Compound; Symmetry; Theory; Result
RhIr4; #87; PET-OMAD-S (machine-learned potential); "volume of the conventional unit cell (Z = 2) 139.2 Å³; volume per atom 13.92 Å³"
URh2Si2; I4/mmm; r2SCAN; "volume of the conventional unit cell (Z = 2) 164.3 Å³; volume per atom 16.43 Å³"
CaSnTe2; R-3m; LDA; "volume of the conventional unit cell (hexagonal axes, 12 atoms) 372.9 Å³; volume per atom 31.08 Å³"
C3H7NO2Se; #19; r2SCAN+D3(BJ); "volume of the conventional unit cell (56 atoms) 536.7 Å³; volume per atom 9.584 Å³"
Be; #194; r2SCAN; "volume of the conventional unit cell 15.84 Å³; number of atoms in the cell 2"
Ge5Se4Te; #71; r2SCAN; "volume of the conventional unit cell 461.0 Å³; number of formula units Z 2"
Nb2Si2O12S; #9; r2SCAN; "volume of the conventional unit cell 1003 Å³; number of formula units Z 4"
Sc3Ti3In2; Amm2; PET-OMat-S (machine-learned potential); volume of the conventional unit cell (16 atoms) 330.0 Å³